Computed values

| compound | symmetry | theory | remark | result |
|---|---|---|---|---|
| SrMgZnCuSi2 | C2/m | hybrid DFT (HSE06) | - | volume of the unit cell 463.3 Å³; number of formula units Z 4; volume per atom 19.30 Å³ |
| Ru2AsO | Pmm2 | DFT (LDA) | - | unit cell volume 50.00 Å³; number of atoms in the cell 4 |
| PdAg<sub>3</sub>Ta<sub>2</sub> | Pm | SevenNet-0 (machine-learned potential) | - | volume of the conventional unit cell 103.6 Å³; number of atoms in the cell 6 |
| Fr<sub>2</sub>S<sub>3</sub> | Cmc2<sub>1</sub> | r2SCAN+rVV10 | - | unit-cell volume 701.8 Å³; number of formula units Z 4 |
| Nb<sub>2</sub>TiCN<sub>2</sub> | I4mm | PET-OMAD-S (machine-learned potential) | - | unit cell volume 124.2 Å³; number of atoms in the cell 12 |
| AuSi4 | Ccce | DFT (LDA) | - | volume of the unit cell (Z = 4) 316.4 Å³ |
| Ag<sub>2</sub>Sr<sub>2</sub>SeTeF<sub>2</sub> | P4mm | PBE0 | - | unit-cell volume 172.8 Å³; number of formula units Z 1 |
| Mg6S5Te | R3 | DFT (r2SCAN) | - | unit cell volume (hexagonal axes, 36 atoms) 868.9 Å³ |
| CrCaO<sub>2</sub> | P4/mmm | DFT (PBE) | - | unit cell volume 48.72 Å³; number of formula units Z 1 |
| Cu<sub>3</sub>Mn | Pm-3m | DFT (PBE) | not the ground state | volume of the unit cell (4 atoms) 51.11 Å³ |
| La<sub>2</sub>BC | C2/m | DFT (r2SCAN) | - | conventional cell volume 766.4 Å³; number of formula units Z 8; volume per atom 23.95 Å³ |
| ZrGa<sub>2</sub>BaCl<sub>8</sub> | P2/m | r2SCAN+rVV10 | - | unit cell volume (12 atoms) 349.0 Å³; volume per atom 29.08 Å³ |
| BrF<sub>3</sub> | Cmc2<sub>1</sub> | r2SCAN+D3(BJ) | doubtful | unit-cell volume 241.0 Å³; number of formula units Z 4 |
| half-Heusler LiCdP | F-43m | vdW-DF-cx | - | volume of the unit cell (Z = 4) 223.8 Å³ |
| Co<sub>4</sub>Rh | R-3m | PET-OMat-S (machine-learned potential) | - | unit cell volume (hexagonal axes, 15 atoms) 175.7 Å³; volume per atom 11.71 Å³ |
| hexagonal TaB<sub>2</sub> | - | DFT (PBEsol) | - | unit-cell volume (3 atoms) 27.15 Å³ |
| PtRuHfSc | F-43m | r2SCAN+rVV10 | - | conventional cell volume 272.7 Å³; number of atoms in the cell 16 |
| NaCdInCl6 | P312 | DFT (r2SCAN) | - | unit-cell volume (9 atoms) 231.4 Å³ |
| Al<sub>2</sub>ZrSrGe<sub>2</sub> | Imm2 | DFT (PBE) | - | volume of the unit cell 257.0 Å³; number of formula units Z 2 |
| VCaLi<sub>3</sub>N<sub>3</sub> | R-3 | r2SCAN+rVV10 | - | volume of the unit cell (hexagonal axes) 536.2 Å³; number of formula units Z 6 |
| In<sub>2</sub>S | R-3m | r2SCAN+rVV10 | - | unit cell volume (hexagonal axes, Z = 6) 443.0 Å³; volume per atom 24.61 Å³ |
| AlHSiO<sub>4</sub> | P2/m | DFT (r2SCAN) | - | cell volume (7 atoms) 50.68 Å³ |
| VSiC<sub>2</sub> | Pm | PET-OMat-S (machine-learned potential) | - | cell volume V 222.4 Å³; number of formula units Z 5; volume per atom 11.12 Å³ |
| Cu<sub>2</sub>B<sub>2</sub>S<sub>3</sub> | C2/m | DFT (PBE) | - | conventional cell volume 410.5 Å³; number of atoms in the cell 28; volume per atom 14.66 Å³ |
| Ti<sub>2</sub>Si | I4/mcm | vdW-DF3-opt1 | - | unit cell volume 182.7 Å³; number of atoms in the cell 12 |
| VTi<sub>2</sub>GeSi<sub>5</sub> | C2 | PET-MAD-S 1.6 (machine-learned potential) | - | unit cell volume (Z = 2) 246.0 Å³; volume per atom 13.67 Å³ |
| Fe<sub>2</sub>PbBa<sub>3</sub>O<sub>9</sub> | P-3m1 | r2SCAN+U | - | cell volume (Z = 1) 201.6 Å³ |
| SnSbTe<sub>3</sub> | R3m | r2SCAN+rVV10 | - | unit cell volume (hexagonal axes, 15 atoms) 481.5 Å³ |
| Zr<sub>3</sub>Ni<sub>5</sub>Te<sub>6</sub> | P3 | r2SCAN+rVV10 | - | volume of the conventional unit cell (14 atoms) 305.9 Å³ |
| CoMnFe2O6 | R3 | r2SCAN+U | - | cell volume V (hexagonal axes) 296.4 Å³; number of formula units Z 3 |
| GaBN<sub>2</sub> | P3m1 | r2SCAN+rVV10 | - | cell volume V (Z = 1) 50.90 Å³; volume per atom 12.72 Å³ |
| Ni<sub>6</sub>Y<sub>3</sub>Si<sub>2</sub> | Im-3m | DFT (PBE) | - | unit cell volume 679.6 Å³; number of formula units Z 4; volume per atom 15.44 Å³ |